First-principles data

tetragonal Al$_{10}$RhCuNi$_{8}$ (I4/mmm, No. 139) by BEEF-vdW -> theoretical band gap 0.00 eV
monoclinic AgRuP$_{2}$O$_{8}$ (C2/m, No. 12) by r²SCAN -> electric field gradient V$_{zz}$ at P -3.65 ×10²¹ V/m², EFG asymmetry parameter η at the P site 0.27
monoclinic InBiO$_{4}$ (P2/c, No. 13) by r²SCAN -> average electron effective mass 0.14 m_0
monoclinic BiInAu$_{3}$ (P2$_{1}$/m, No. 11) by r²SCAN -> spectral width of the indefinite-permittivity range 0.00 eV, average interband ε₂ between 800 and 2500 nm 59